First-principles data

We ran DFT-LDA on LiHfIrGe in F-43m, #216 and found that its elastic stiffness c44 is 113.5 GPa, its Poisson's ratio ν_H in the Hill approximation is 0.307, its longitudinal sound velocity v_l (polycrystalline) is 4.684 km s⁻¹, its transverse elastic wave velocity in the polycrystal is 2.470 km s⁻¹ and its Debye temperature Θ_D from the average sound velocity is 337.2 K.
When Er2Ni2Pb in Cmmm, #65 is calculated with r2SCAN meta-GGA, the average Bader charge of Er is 1.50 e, the average Bader charge of Ni is -1.00 e and the average Bader charge of Pb is -1.00 e.
We ran r2SCAN+rVV10 on AgZnBr3 in C2/m, #12 and found that its hull distance is 29 meV/atom, its cohesive energy of the solid is 2.61 eV per atom and its ρ is 4.98 g/cm³.
We ran r2SCAN+rVV10 with HSE06 band edges on Sn_In in AgIn5Se8 in P-42m, #111 (Wyck. pos. 4m, x/a = 0, y/b = 0.5, z/c = 0.25) and found that its charge-state transition level (+/0) referenced to the VBM is 1.14 eV and its donor ionization energy (+/0) is 0.04 eV.
We ran r2SCAN+U and HSE06 on KAg2FeV2O8 in P-3 and found that its ε(0) is 12.7.
We ran r2SCAN+rVV10 on C20H20Cl14Hg3N4 in P-1 and found that its N 2p electron count per atom (filled states) is 3.5, its centroid of the occupied N 2p PDOS (E_VBM = 0) is -6.99 eV, its H 1s electron count per atom (filled states) is 0.6, its centroid of the occupied H 1s PDOS (E_VBM = 0) is -6.39 eV, its Hg 5d electron count per atom (filled states) is 9.9 and its centroid of the occupied Hg 5d PDOS (E_VBM = 0) is -5.07 eV.
When electrons in CdS in P63mc is calculated with r2SCAN+SOC, the 900 K Seebeck coefficient when doped to 1e+18 carriers per cubic centimeter is -409 μV K⁻¹, the 900 K Seebeck coefficient when doped to 1e+19 carriers per cubic centimeter is -220 μV K⁻¹ and the 900 K Seebeck coefficient when doped to 1e+20 carriers per cubic centimeter is -82 μV K⁻¹.
When neutral O_i in La3CrAlS7 in P6_3, #173 (24-site supercell) is calculated with LC-ωPBE, the calculated energy gap between occupied and unoccupied states is 6.809 eV, the cell spin magnetic moment is 8 Bohr magnetons and the maximum site-projected spin moment is 3.579 Bohr magnetons.